DFT results

Crystal  System  Functional  Remark  E<sub>surf</sub> [J m-2]
full-Heusler AlFeCo<sub>2</sub>  (1 1 0) face, 4.0 Å thick film  WC  doubtful: it includes the strain energy of another functional's geometry  2.8